DFT results

Calculations on the (001) CoIr3 surface (I4/mmm, tetragonal) (top layer CoIr, then 2 Ir) with r2SCAN meta-GGA yield a work function of 5.22 eV. With HSE06 hybrid DFT, we obtain for the (010) SrSb2 surface (P21/m, monoclinic) (8.7 Å slab) a work function of 3.45 eV. With r2SCAN meta-GGA, we obtain for the (112) Fe6GaGe surface (P4/mmm, tetragonal) (top layer Fe6GaGe, then Fe6GaGe) a work function of 4.68 eV. Calculations on the (101) surface of D022 HfAl3 (I4/mmm) (ending in Al over Hf) with r2SCAN meta-GGA yield a work function of 4.40 eV. Calculations on the (11-21) HfMnGe surface (P-62m, hexagonal) (top layer MnGe, then Hf) with r2SCAN meta-GGA yield a work function of 4.22 eV. Calculations on the (151) ScNi2Pd4 surface (Cmmm, orthorhombic) with DFT (PBEsol) yield a work function of 4.64 eV. Calculations on the (221) AgAl3 surface (Pm-3m, cubic) with r2SCAN meta-GGA yield a work function of 4.04 eV. With r2SCAN+rVV10, we obtain for the (100) Na2HgGe surface (Cmcm, orthorhombic) a work function of 2.68 eV.